YNbCo in Pnma, orthorhombic by DFT-r2SCAN => total magnetic moment per formula unit 0.00 μB
BaFe12O19 in P6_3/mmc, hexagonal by r²SCANh => total magnetic moment per formula unit 20.00 μB
CsCoF3 in P6_3/mmc, hexagonal by DFT-r2SCAN => total magnetic moment per formula unit 3.0 μB
ScTi4Ga5 in P4/mmm, tetragonal by DFT-r2SCAN => total magnetic moment per formula unit 0.42 μB